We ran hybrid DFT (HSE06) on P_Si in tetragonal CdMgSi2As4 (I-4, no. 82) (site 2d at 0 0.5 0.75) (remark: further charges may be stable) and found that its (+/-) transition level above the valence band is 1.48 eV and its (+/-) transition level below the conduction band is 0.41 eV.
When monoclinic MgSbSe2Br (C2/m, no. 12) is calculated with SevenNet-0 (machine-learned potential), the bulk modulus is 17 GPa.
We ran r2SCAN+rVV10 on MgGa2Te4 (I-42m) and found that its vibrational Helmholtz energy A_vib at 50 K is 24 meV per atom, its vibrational Helmholtz energy A_vib at 100 K is 18 meV per atom, its vibrational Helmholtz energy A_vib at 200 K is -8 meV per atom, its vibrational Helmholtz energy A_vib at 298 K is -44 meV per atom, its vibrational Helmholtz energy A_vib at 600 K is -201 meV per atom and its vibrational Helmholtz energy A_vib at 1000 K is -468 meV per atom.
We ran r2SCAN+rVV10 with HSE06 band edges on a NdTe(100) [Fm-3m] contact on InGaSb2(001) [P-4m2] [zincblende (100)] (remark: this method failed a lab check: a barrier's change between two metals on one substrate; 4f levels left out) and found that its Ec − EF at the interface is -0.174 eV and its EF − Ev at the interface is 0.286 eV.
When ScAl3(100) [Pm-3m] on AlAs(100) [F-43m], fit 2 is calculated with r2SCAN+rVV10 (remark: this method failed a lab check: work of separation), the interfacial work of separation is 1.73 J/m².
We ran DFT (r2SCAN) on antiperovskite BiCa3N (Pm-3m, no. 221) and found that its average Ca vibrational frequency ωav is 180 1/cm, its average Bi vibrational frequency ωav is 73 1/cm and its average N vibrational frequency ωav is 362 1/cm.
We ran r2SCAN+D3(BJ)-ATM on CsCaH2F (P4/mmm) and found that its lowest optical phonon frequency at Γ (imaginary shown as negative) is 99.26 1/cm, its ε∞ (isotropic average) is 2.915, its long-wavelength refractive index n∞ averaged over polarisation directions is 1.707 and its extraordinary minus ordinary refractive index is -0.007.
We ran r2SCAN+U on LuCrO4 (I4122) (remark: without LO-TO splitting) and found that its maximum zone-center phonon frequency (no LO-TO splitting) is 901 1/cm.
When rhombohedral Al3Zn3Nb (R-3m, no. 166) is calculated with DFT (r2SCAN), the L* value is 70, the CIE a* is 0.00, the CIELAB b* (+ yellow, − blue) is -4 and the CIE 1976 a,b chroma is 4.
We ran DFT (r2SCAN) on orthorhombic Ir3ScCs12F28 (Immm, no. 71) and found that its volume per atom is 20.8 Å³/atom.
When In_Cd in tetragonal ordered Cd0.5Zn0.5S (P-4m2, no. 115) is calculated with DD-RSH-CAM, the (+/0) donor level above the valence band is 3.12 eV and the (+/0) donor level below the conduction band is 0.03 eV.
We ran r2SCAN+rVV10 on triclinic AuPbF4 (P-1, no. 2) and found that its energy above hull (E_hull) is 18 meV per atom, its cohesive energy is 3.59 eV per atom, its calculated density is 8.39 g/cm³ and its DFT+SOC formation energy is -1.788 eV per atom.
We ran DFT (r2SCAN) on hexagonal SnHgCa (P63mc, no. 186) and found that its electron-phonon interaction constant λel-ph is 0.18, its share of the total EPC constant due to the three lowest-frequency phonon branches is 32 %, its superconducting transition temperature is 0.00 K, its Tc (anisotropic) is 0.00 K, its electronic specific heat coefficient γ including electron-phonon enhancement is 1.1 mJ/(K² mol of formula units) and its total DOS at the Fermi level (both spins) is 0.13 per eV per atom.
We ran TPSS on monoclinic Al4Ca2SeS7 (Pm, no. 6) (remark: doubtful: it includes the strain energy of another functional's geometry) and found that its CaAl2Se4–CaAl2S4 mixing energy (Cccm endmembers as reference) is 4.645 meV per atom.
When orthorhombic GaLaBaO4 (P212121, no. 19) is calculated with DFT (r2SCAN), the Vzz at the Ba nucleus is -11.5 ×10²¹ V/m², the asymmetry parameter of the electric field gradient at Ba is 0.86, the modulus of the barium nuclear quadrupole coupling e²Qq/h is 65.7 MHz, the highest ν_NQR(Ba) is 36.7 MHz, the Vzz at the La nucleus is 9.03 ×10²¹ V/m² and the asymmetry parameter of the electric field gradient at La is 0.70.
We ran SCAN0 on rhombohedral Pb3CdS3Se (R3m, no. 160) and found that its computed energy band gap is 1.81 eV.